First-principles data

formula	space group	system	theory	result
Al2InN3	Cmc21	at 600 kelvin	r²SCAN	intragrain lattice thermal conductivity along a for a grain size of 100 nm 8.2 W m-1 K-1; lattice contribution to the thermal conductivity along b within one grain of size 100 nm 9.1 W m-1 K-1; intragranular κ_lat along the c axis (grain size 100 nm) 12 W m-1 K-1
Hf3GaC2	P63/mmc	-	r²SCAN	theoretical band gap with SOC 0.00 eV